{"compound": "Ag3TiS4", "space_group": "P-43m", "method": "r2SCAN+rVV10", "position of the highest-frequency peak in the sulfur NQR spectrum [MHz]": 6.25}
{"compound": "radium platinum thorium oxide Ra₂PtThO₆", "space_group": "Fm3̄m", "method": "r²SCAN", "position of the highest-frequency peak in the oxygen NQR spectrum [MHz]": 1.81}